DFT results

r²SCAN+rVV10 predicts that amorphous Hf₃₃.₈Lu₃.₆Sr₂.₄O₃₀.₁N₃₀.₁ (remark: a learned potential made the glass; this method failed its lab check; its conductivities tend to be low) has a thermal conductivity (Allen-Feldman, 100 K) of 0.412 W/m·K, a thermal conductivity (Allen-Feldman, 150 K) of 0.549 W/m·K, a thermal conductivity (Allen-Feldman, 200 K) of 0.655 W/m·K, a thermal conductivity (Allen-Feldman, 250 K) of 0.733 W/m·K, a thermal conductivity (Allen-Feldman, 400 K) of 0.862 W/m·K and a thermal conductivity (Allen-Feldman, 500 K) of 0.902 W/m·K.
r²SCAN with HSE06 band edges gives La(Zn) in orthorhombic LaZn₃As₃ [Pnma, orthorhombic] (site 4c at 0.05 0.25 0.77, in the growth that favours it most) (remark: further charges may be stable) a formation energy with the Fermi level at midgap of 1.54 eV.
r²SCAN+rVV10 gives monoclinic La₆SbAs₂Se₃ [C2/m, monoclinic] a density of states at the Fermi energy of 0.40 per eV per atom.
r²SCAN with HSE06 band edges gives N(Ga) in monoclinic InGa₇N₈ [Cm, monoclinic] (site 4b at 0.34 0.25 0.17, in equilibrium with the phases into which the crystal would decompose) (remark: further charges may be stable) a formation energy with the Fermi level at midgap of 6.28 eV.
r2SCAN predicts that tetragonal AcOBr [P4/nmm, tetragonal] has a Froehlich coupling parameter of the electron polaron of 2.45, an electron polaron binding energy Ep of 92 meV, a m*_pol (electron) of 0.83 m_e, a Frohlich coupling strength for holes of 3.73, a polaron binding energy for holes of 144 meV and an effective mass of the hole polaron of 3.2 m_e.
r2SCAN gives the (001) facet of monoclinic Y₅Al₄ [C2/m, monoclinic] (outermost layer a half layer of Y, subsurface Al) a WF of 3.1 eV.
optB88-vdW gives the (100) facet of tetragonal LaTiIr₂Ga [I-4m2, tetragonal] (4.1 Å film) a calculated band-gap energy of 0.0 eV.
r²SCAN shifted to the HSE06 gap with spin–orbit coupling predicts that orthorhombic Rb₃Al₂Bi₃ [Cmcm, orthorhombic] has a na(589 nm) of 3.40, an index of refraction for b-polarized light (589 nm) of 3.13 and an index of refraction along c at a wavelength of 589 nm of 3.37.